r2SCAN predicts that NaLiRa2Ag2As4 (C222, no. 21) has a cell volume of 492.2 Å³ and a number of formula units Z of 2.
BEEF-vdW gives Rb2SnF2Cl4 (C2/m, no. 12) a cell volume (18 atoms) of 517.5 Å³.
HSE06 gives MgCd3Hg2Se2Te4 (P1) a cell volume (12 atoms) of 393.2 Å³.
LDA gives InGa4P5 (R3m, no. 160) a cell volume (hexagonal axes) of 619.3 Å³ and a number of atoms in the cell of 30.
PET-OMat-S+D3(BJ) (machine-learned potential) gives AgGaSeTe (C2, no. 5) a cell volume (16 atoms) of 438.1 Å³.
r2SCAN+rVV10 gives CdSnBrCl3 (Cmcm, no. 63) a cell volume (Z = 4) of 671.8 Å³.
PBEsol predicts that cubic CsPbCl3 has a cell volume of 177.3 Å³ and a number of formula units Z of 1.
PET-OMat-S+D3(BJ) (machine-learned potential) gives LiGeP (P3m1, no. 156) a cell volume of 53.44 Å³, a number of atoms in the cell of 3 and a volume per atom of 17.81 Å³.
PBEsol gives SrTaH7 (P21/m, no. 11) a cell volume of 168.8 Å³ and a number of formula units Z of 2.
r2SCAN gives CaPtAs (P-6m2) a cell volume of 193.4 Å³ and a number of formula units Z of 3.
PBEsol gives BeZn2O3 (Imm2, no. 44) a cell volume of 118.5 Å³ and a number of atoms in the cell of 12.
r2SCAN gives AlSiO3 (P-31m, no. 162) a cell volume of 107.4 Å³ and a number of formula units Z of 2.
PBEsol predicts that In4GaNSb4 (R3m, no. 160) has a cell volume (hexagonal axes, 30 atoms) of 878.8 Å³.
optB88-vdW gives hexagonal-diamond Ge (P63/mmc, no. 194) a cell volume (4 atoms) of 97.54 Å³.
vdW-DF-C09 gives Ru2Rh (R32, no. 155) a cell volume (hexagonal axes, Z = 6) of 242.6 Å³ and a volume per atom of 13.48 Å³.
r2SCAN+SOC predicts that Y4AsC2Se (P2/m, no. 10) has a cell volume (Z = 1) of 161.5 Å³ and a volume per atom of 20.19 Å³.
SG4 gives MgPd2Ga (Cmcm, no. 63) a cell volume of 236.3 Å³ and a number of formula units Z of 4.
r2SCAN+D3(BJ) gives KHS (P21/m) a cell volume of 134.2 Å³, a number of atoms in the cell of 6 and a volume per atom of 22.37 Å³.
r2SCAN predicts that Y5Tl2Te2 (Cmce, no. 64) has a cell volume of 1031 Å³ and a number of formula units Z of 4.
PBEsol gives Mg2GeSi2O8 (C2/m, no. 12) a cell volume of 273.4 Å³, a number of formula units Z of 2 and a volume per atom of 10.52 Å³.
r2SCAN gives KCN (R-3m) a cell volume (hexagonal axes) of 346.3 Å³ and a number of atoms in the cell of 18.
SevenNet-0 (machine-learned potential) predicts that Cs2IrOCl5 (Cmcm) (remark: doubtful: it relaxed to a cell whose proportions differ from the given one's by over 8%) has a cell volume of 1111 Å³, a number of atoms in the cell of 36 and a volume per atom of 30.85 Å³.
GFN1-xTB (tight binding) predicts that CSi7 (P-4m2) has a cell volume of 150.6 Å³ and a number of atoms in the cell of 8.
EAM (force field) gives FeCoPtAu5 (Pmm2, no. 25) a cell volume of 121.8 Å³, a number of formula units Z of 1 and a volume per atom of 15.22 Å³.
PBE predicts that NaCl-type ZrAs has a cell volume of 163.0 Å³ and a number of atoms in the cell of 8.
PBE+D3(BJ) predicts that InB5N3Sb3 (C2, no. 5) has a cell volume (Z = 2) of 447.5 Å³.
r2SCAN gives YbPtZn (Pnma, no. 62) a cell volume of 229.1 Å³, a number of atoms in the cell of 12 and a volume per atom of 19.09 Å³.
r2SCAN0 gives Ti4O7 (P-1, no. 2) a cell volume of 232.5 Å³, a number of atoms in the cell of 22 and a volume per atom of 10.57 Å³.
HSE06 gives YbAs (Fm-3m, no. 225) a cell volume of 203.5 Å³ and a number of atoms in the cell of 8.
PET-OMat-S (machine-learned potential) gives ZrNbTi2Si4 (Pmmm, no. 47) a cell volume of 127.6 Å³ and a number of formula units Z of 1.
SevenNet-l3i5 (machine-learned potential) gives La2Sc6SbAs7 (Imm2, no. 44) a cell volume of 750.2 Å³ and a number of atoms in the cell of 32.
r2SCAN gives cubic perovskite CsGeCl3 a cell volume (Z = 1) of 146.1 Å³.